formula	symmetry	theory	remark	net spin moment [μ_B/atom]
Nb₆MnSn	Pm3̄	r2SCAN	-	0.14
WNi6Sb	P-3m1	r2SCAN	-	0.00
CoAlGe	Pnma	r2SCAN	-	0.00
TaCrIr₆	P4/mmm	OFR2	-	0.18
Ag₃Ga₂P₃	P6₃	r2SCAN+rVV10	-	0.00
cerium oxytelluride	I4/mmm	r2SCAN	-	0.40
Ta₄MoC₅	I4/m	r2SCAN	-	0.00
KCd(CO₃)₂	C2/c	r2SCAN	-	0.10
RbLiPa₂Te₅	I4/mcm	r2SCAN+rVV10	-	0.22
Nb₂Se₃	P3m1	r2SCAN+rVV10	-	0.03
Nb₅MoSb₂	P4₂/mcm	r2SCAN	-	0.00
Ho₄SnTe₃	I4/mmm	r2SCAN+rVV10	4f moments left out	0.00